DFT results

AuCrO2 (R-3m), (01-12) surface; the study of adsorption in HSE06 (starting from r2SCAN's structures); adsorption energy of H2O by HSE06: -0.83 eV; adsorption energy of NH3 by HSE06: -1.12 eV; adsorption energy of H2O less that of NH3 by HSE06: 0.29 eV